Simulation summary

r2SCAN gives Ga2GeO5 (space group Cmcm) a max. phonon frequency of 881 cm-1, a mean phonon frequency of 399 cm-1, a θD (from mean phonon frequency) of 766 K, a largest phonon DOS gap of 0 cm-1, a zero-point vibrational energy of 74.3 meV atom⁻¹ and a specific heat cv at 298 K of 0.495 J/(g K).
r2SCAN predicts that wadeite-type K2TiSi3O9 has a max. phonon frequency of 1166 cm-1.
r2SCAN predicts that MgNi2Sn (space group Fm-3m) has a max. phonon frequency of 294 cm-1, a mean phonon frequency of 170 cm-1, a θD (from mean phonon frequency) of 327 K, a largest phonon DOS gap of 94 cm-1, a zero-point vibrational energy of 31.7 meV atom⁻¹ and a specific heat cv at 298 K of 0.359 J/(g K).
r2SCAN+rVV10 gives C10H6CaN4O4 (space group I41/amd) a max. phonon frequency of 3194 cm-1, a mean phonon frequency of 956 cm-1, a θD (from mean phonon frequency) of 1834 K, a largest phonon DOS gap of 1497 cm-1, a zero-point vibrational energy of 177.8 meV atom⁻¹ and a specific heat cv at 298 K of 0.935 J/(g K).
r2SCAN+rVV10 predicts that GeAs2Te4 (space group Pnma) has a max. phonon frequency of 203 cm-1, a highest Γ-point LO phonon wavenumber of 203 cm-1, a mean phonon frequency of 105 cm-1, a θD (from mean phonon frequency) of 201 K, a largest phonon DOS gap of 0 cm-1 and a zero-point vibrational energy of 19.5 meV atom⁻¹.